Simulation summary

Within r2SCAN+U, MgMn$_{2}$O$_{4}$ (#88) is found to have an energy above hull of 18 meV/atom and a density of 4.35 g/cm³.
K$_{2}$AgYCl$_{6}$ (#14) was studied in r2SCAN+rVV10, where its energy above hull equals 23 meV/atom, its cohesive energy equals 3.89 eV/atom and its density equals 3.00 g/cm³.
Pb5O4(SO4) (P21/c) was studied in r2SCAN, where its energy above hull equals 0.0 meV/atom, its cohesive energy equals 4.25 eV/atom, its density equals 7.79 g/cm³ and its formation energy with spin-orbit coupling equals -1.321 eV/atom. When it is measured, the density is 8.1 g/cm³ (monoclinic, experimental) and the formation enthalpy is -1828.9 kJ/mol (298 K).
Within r2SCAN, K$_{4}$HgPu$_{3}$O$_{12}$ (#229) is found to have an energy above hull of 35 meV/atom, a cohesive energy of 4.71 eV/atom, a density of 6.90 g/cm³ and a formation energy with spin-orbit coupling of -2.391 eV/atom.
CaYAgSe$_{3}$ (#12) was studied in r2SCAN, where its energy above hull equals 46 meV/atom, its cohesive energy equals 4.46 eV/atom and its density equals 5.26 g/cm³.
Within r2SCAN, Ca$_{3}$PtP$_{2}$ (#62) is found to have an energy above hull of 56 meV/atom, a cohesive energy of 4.35 eV/atom, a density of 4.60 g/cm³ and a formation energy with spin-orbit coupling of -1.217 eV/atom.
Within r2SCAN+rVV10, RbInOSe (#26) is found to have an energy above hull of 151 meV/atom, a cohesive energy of 3.63 eV/atom and a density of 4.32 g/cm³.
Within r2SCAN, Ba$_{2}$Cu$_{2}$PuS$_{5}$ (#12) is found to have an energy above hull of 0.0 meV/atom, a cohesive energy of 4.69 eV/atom, a density of 5.75 g/cm³ and a formation energy with spin-orbit coupling of -1.710 eV/atom.
NbRhCuIn (#216) was studied in r2SCAN, where its energy above hull equals 35 meV/atom, its cohesive energy equals 4.81 eV/atom and its density equals 9.84 g/cm³.
Within r2SCAN+rVV10, Pb4Te3S (P4/mmm) is found to have an energy above hull of 47 meV/atom, a cohesive energy of 3.36 eV/atom, a density of 7.98 g/cm³ and a formation energy with spin-orbit coupling of -0.396 eV/atom.
Within r2SCAN+U, FrNiGaF$_{6}$ (#74) is found to have an energy above hull of 0.0 meV/atom, a density of 5.64 g/cm³ and a formation energy with spin-orbit coupling of -2.810 eV/atom.
Pb$_{2}$AcFeO$_{6}$ (#146) was studied in r2SCAN+U, where its energy above hull equals 163 meV/atom, its density equals 8.61 g/cm³ and its formation energy with spin-orbit coupling equals -1.807 eV/atom.
TlAgTiTe3 (P21/m) was studied in r2SCAN+rVV10, where its energy above hull equals 6 meV/atom, its cohesive energy equals 3.52 eV/atom, its density equals 7.36 g/cm³ and its formation energy with spin-orbit coupling equals -0.505 eV/atom.
Na$_{2}$Hg$_{2}$PoO$_{6}$ (#12) was studied in r2SCAN, where its energy above hull equals 22 meV/atom, its cohesive energy equals 2.98 eV/atom, its density equals 7.03 g/cm³ and its formation energy with spin-orbit coupling equals -0.896 eV/atom.
C7H4Ag2O6S (C2/c) was studied in r2SCAN+rVV10, where its energy above hull equals 236 meV/atom, its cohesive energy equals 5.01 eV/atom and its density equals 3.41 g/cm³.
Within r2SCAN+rVV10, MgPuI$_{6}$ (#162) is found to have an energy above hull of 50 meV/atom, a cohesive energy of 2.89 eV/atom, a density of 5.22 g/cm³ and a formation energy with spin-orbit coupling of -1.119 eV/atom.
Within r2SCAN, NaPr$_{2}$IrO$_{6}$ (#14) (remark: 4f levels left out) is found to have an energy above hull of 0.0 meV/atom, a density of 7.49 g/cm³, a net moment without 4f moments of 0.00 μB per formula unit and a formation energy with spin-orbit coupling of -2.443 eV/atom.
Within r2SCAN+rVV10, Ag4TiTe4 (I-42m) is found to have an energy above hull of 52 meV/atom, a cohesive energy of 3.35 eV/atom, a density of 6.35 g/cm³ and a formation energy with spin-orbit coupling of -0.272 eV/atom.
Within r2SCAN, CaSn3(P2O7)2 (P21/c) is found to have an energy above hull of 67 meV/atom, a cohesive energy of 5.19 eV/atom, a density of 3.96 g/cm³ and a formation energy with spin-orbit coupling of -2.226 eV/atom.
Within r2SCAN, KScS$_{2}$ (#194) is found to have an energy above hull of 0.0 meV/atom, a cohesive energy of 4.73 eV/atom and a density of 2.67 g/cm³.
Co$_{2}$GeF$_{8}$ (#2) was studied in r2SCAN+U, where its energy above hull equals 68 meV/atom and its density equals 4.49 g/cm³.
stannite Ag2CdGeSe4 (I-42m) was studied in r2SCAN+rVV10, where its energy above hull equals 21 meV/atom, its cohesive energy equals 3.15 eV/atom and its density equals 5.72 g/cm³.
Within r2SCAN, Cs2Ca2Si3O9 (Pc) is found to have an energy above hull of 0.0 meV/atom, a cohesive energy of 5.82 eV/atom and a density of 3.56 g/cm³.
Within r2SCAN, Mn2GaCr3Se8 (R-3m) is found to have an energy above hull of 32 meV/atom, a cohesive energy of 3.70 eV/atom and a density of 5.27 g/cm³.